{"formula": "C8H10N4O4", "sg": "No. 2", "xc": "r²SCAN+rVV10", "shortest H–O distance [Å]": 0.97, "shortest H–N distance [Å]": 1.02, "shortest C–H distance [Å]": 1.08, "shortest C–O distance [Å]": 1.22, "shortest C–N distance [Å]": 1.29}
{"formula": "A15 V3Pd", "case": "ruthenium dopant on a vanadium site (Ru(V)), 1 out of 24", "xc": "HISS", "remark": "doubtful: the cell isn't fully relaxed", "electronic density of states near the Fermi level (within about 0.4 eV) [states/eV per atom]": 0.612}
{"formula": "Ti2NiPdCu2Ga2", "sg": "P-4m2", "xc": "DFT (r2SCAN)", "gallium electric field gradient (V_zz) [×10²¹ V/m²]": 1.23, "η_Q(Ga)": 0.12, "abs(C_Q) for Ga [MHz]": 5.08, "highest ν_NQR(Ga) [MHz]": 2.55}
{"formula": "LiTlNpF6", "sg": "No. 163", "xc": "r²SCAN+U", "number of 5f electrons per neptunium atom in filled states": 3.6, "occupied Np 5f band center relative to the valence band maximum [eV]": -0.80, "number of 2p electrons per fluorine atom in filled states": 5.5, "occupied F 2p band center relative to the valence band maximum [eV]": -3.68}
{"formula": "quadruple perovskite DyCu3Mn4O12", "xc": "r²SCAN+U", "volume per atom [Å3/atom]": 9.6}
{"formula": "(100) MoRu4Al3 surface", "sg": "No. 123", "xc": "the study of adsorption in HSE06 (starting from r²SCAN's structures)", "HSE06 adsorption energy of H [eV]": -0.87, "CO adsorption energy (HSE06) [eV]": -2.305, "atomic hydrogen adsorption energy minus CO adsorption energy with the HSE06 hybrid functional [eV]": 1.44}
{"formula": "Ba2NH", "sg": "R-3m", "case": "Si on N's site, in the growth that favours it most", "xc": "r²SCAN with HSE06 band edges", "energy of formation for net charge 0 with the electron chemical potential at the VBM [eV]": 3.75, "energy of formation for net charge -1 with the electron chemical potential at the VBM [eV]": 5.12}
{"formula": "amorphous Se35Sb28Si27Te10", "xc": "r²SCAN+rVV10", "remark": "a learned potential made the glass; this method failed its lab check; its conductivities tend to be low", "thermal conductivity at 600 K from Allen-Feldman theory [W/m·K]": 0.140}